First-principles data

According to r²SCAN+rVV10, Pnma Sr2Sn(001) on F-43m ZnS(100) has a work of separation of 1.38 J/m², a shortest distance across of 2.53 Å and an interface dipole of -1.74 eV.
At the r²SCAN level, a (411) slab of Mo-Ru compound MoRu₈ (I4/mmm, No. 139) shows a surface energy of 2.80 J/m2.
According to r²SCAN, strontium aluminum carbide (SrAl₂C₂) (P-3m1, No. 164) has a mean phonon frequency (Sr) of 141 cm-1, a mean phonon frequency (Al) of 363 cm-1 and a mean phonon frequency (C) of 516 cm-1.
According to r²SCAN+rVV10, alpha-BeCl2 (Ibam) has an elastic constant (C44) of 7.5 GPa, an elastic constant (C55) of 4.4 GPa and an elastic constant (C66) of 9.6 GPa.